Calculated properties

PBEsol run on tetragonal Ag2RhCu [P4mm, No. 99] finished: cell volume (4 atoms) = 58.15 Å³
r²SCAN run on trigonal PbHgS2 [P3m1, No. 156] (remark: doubtful) finished: unit cell volume (4 atoms) = 122.2 Å³
r²SCAN run on orthorhombic KNb2O4 [Pmm2, No. 25] finished: volume of the unit cell = 203.6 Å³, number of formula units Z = 2
r²SCAN run on trigonal Bi2Au2Sn [P3m1, No. 156] finished: unit cell volume (Z = 1) = 133.1 Å³
r2SCAN+rVV10 run on FrKPo4 [P4/mmm] finished: unit cell volume (Z = 1) = 268.7 Å³
r²SCAN run on orthorhombic Mg2Co4AsP3 [Amm2, No. 38] finished: unit cell volume = 261.3 Å³, number of formula units Z = 2
r²SCAN run on MnGa2Si3 [Cmmm] finished: unit cell volume = 2582 Å³, number of formula units Z = 24, volume per atom = 17.93 Å³
r2SCAN+U run on Sr2UZrO6 [P21/c] finished: volume of the conventional unit cell (Z = 2) = 300.0 Å³